Computed values

r2SCAN gives NbV$_4$Ir$_5$ in P4/mmm a ΔE$_{hull}$ of 50 meV atom⁻¹, a cohesive energy of 6.64 eV per atom, an electronic density of states at the Fermi level N(E$_F$) of 0.76 per eV per atom, an unrenormalized Sommerfeld coefficient γ$_0$ of 18.0 mJ/(mol K²), a density ρ of 14.76 g/cm^3 and a formation energy E$_f$ calculated with spin–orbit coupling (SOC) of -0.569 eV per atom.